First-principles data

When TlBiSTe (space group R3m) is calculated with PET-OMAD-S (machine-learned potential), the volume of the conventional unit cell (hexagonal axes) is 355.8 Å³ and the number of formula units Z is 3.
When ordered Mg0.5Hg0.5Te (space group Pmn21) is calculated with PET-OMat-S (machine-learned potential), the volume of the conventional unit cell is 285.1 Å³ and the number of atoms in the cell is 8.
When cesium copper tribromide (CsCuBr3) (space group C2221) is calculated with MACE-MPA-0 (machine-learned potential), the volume of the conventional unit cell (40 atoms) is 1379 Å³ and the volume per atom is 34.47 Å³.
When Ba3CdTe5 (space group P63/m) is calculated with r2SCAN+rVV10, the volume of the conventional unit cell (18 atoms) is 644.0 Å³.
When MoSSe (space group P-3m1) is calculated with GFN1-xTB (tight binding) (remark: doubtful: it relaxed to a cell whose proportions differ from the given one's by over 8%), the volume of the conventional unit cell is 114.0 Å³, the number of formula units Z is 2 and the volume per atom is 19.00 Å³.
When silver indium telluride (AgInTe2) (space group P-4m2) is calculated with LAK, the volume of the conventional unit cell (Z = 1) is 145.3 Å³.
We ran PET-MAD-S 1.6 (machine-learned potential) on Mg6Se2STe3 (space group P31m) and found that its volume of the conventional unit cell (12 atoms) is 349.9 Å³.
When RuSe2 (space group Pa-3) is calculated with r2SCANh, the volume of the conventional unit cell is 210.7 Å³, the number of atoms in the cell is 12 and the volume per atom is 17.56 Å³.
We ran r²SCAN on B19 TiPt (space group Pmma) and found that its volume of the conventional unit cell is 61.80 Å³ and its number of atoms in the cell is 4.
We ran HISS on InZnAgMn (space group P4mm) and found that its volume of the conventional unit cell is 72.12 Å³ and its number of formula units Z is 1.
When SnSiS4 (space group I-4) is calculated with r²SCAN, the volume of the conventional unit cell is 304.8 Å³, the number of formula units Z is 2 and the volume per atom is 25.40 Å³.
We ran PET-OMat-S+D3(BJ) (machine-learned potential) on ordered In0.5Ga0.5S (space group R3m) and found that its volume of the conventional unit cell (hexagonal axes) is 284.1 Å³, its number of atoms in the cell is 12 and its volume per atom is 23.68 Å³.
We ran HSEsol on RbCs2Te3 (space group C2/m) and found that its volume of the conventional unit cell is 1137 Å³, its number of formula units Z is 4 and its volume per atom is 47.39 Å³.
We ran LDA on MoPt2Si3 (space group Pmc21) and found that its volume of the conventional unit cell is 172.7 Å³, its number of atoms in the cell is 12 and its volume per atom is 14.39 Å³.
When SnCsFBr2 (space group P21/m) is calculated with r²SCAN, the volume of the conventional unit cell is 319.2 Å³, the number of formula units Z is 2 and the volume per atom is 31.92 Å³.
We ran PET-MAD-S 1.6+D3(BJ) (machine-learned potential) on BiSF (space group P63mc) and found that its volume of the conventional unit cell is 128.3 Å³ and its number of formula units Z is 2.
When KScSn2O6 (space group Amm2) is calculated with MACE-MPA-0 (machine-learned potential), the volume of the conventional unit cell is 277.1 Å³ and the number of formula units Z is 2.
We ran GGA-PBEsol on TiHfGe4 (space group Amm2) and found that its volume of the conventional unit cell is 198.7 Å³ and its number of formula units Z is 2.
We ran rVV10 on CF2OS (space group P21/c) and found that its volume of the conventional unit cell (20 atoms) is 304.6 Å³ and its volume per atom is 15.23 Å³.
When YAgS2 (space group R-3m) is calculated with r²SCAN, the volume of the conventional unit cell (hexagonal axes, Z = 3) is 322.9 Å³.
We ran LDA on Ga4As3P (space group P-43m) and found that its volume of the conventional unit cell is 172.4 Å³, its number of formula units Z is 1 and its volume per atom is 21.55 Å³.
We ran MACE-MPA-0 (machine-learned potential) on Au2Co2TeO6 (space group C2/m) and found that its volume of the conventional unit cell (22 atoms) is 326.6 Å³.
We ran PET-MAD-S 1.6 (machine-learned potential) on titanium monosilicide (TiSi) (space group Cmmm) and found that its volume of the conventional unit cell is 58.08 Å³, its number of atoms in the cell is 4 and its volume per atom is 14.52 Å³.
When Na6MnO4 (space group P63mc) is calculated with PBE+U, the volume of the conventional unit cell is 312.0 Å³, the number of atoms in the cell is 22 and the volume per atom is 14.18 Å³.
When R-niobium(V) oxide (space group C2/m) is calculated with PET-MAD-S 1.6 (machine-learned potential), the volume of the conventional unit cell is 196.3 Å³, the number of atoms in the cell is 14 and the volume per atom is 14.02 Å³.
We ran GGA-PBE on L21 CrCo2Si and found that its volume of the conventional unit cell (Z = 4) is 179.4 Å³.
When body-centered cubic vanadium is calculated with rev-vdW-DF2, the volume of the conventional unit cell is 26.37 Å³ and the number of atoms in the cell is 2.
We ran r2SCAN+rVV10 on KMgHF2 (space group Pmma) and found that its volume of the conventional unit cell is 124.7 Å³ and its number of atoms in the cell is 10.
We ran r²SCAN on Y2CoTi2N5 (space group P-1) and found that its volume of the conventional unit cell (20 atoms) is 226.6 Å³.
When Bi2BaO6 (space group P-31m) is calculated with r²SCAN, the volume of the conventional unit cell is 157.8 Å³ and the number of atoms in the cell is 9.
We ran SevenNet-0 (machine-learned potential) on GaCuZr4 (space group I422) and found that its volume of the conventional unit cell is 239.7 Å³ and its number of formula units Z is 2.
We ran optB88-vdW on Mo2TaZr (space group Fm-3m) and found that its volume of the conventional unit cell is 282.1 Å³ and its number of atoms in the cell is 16.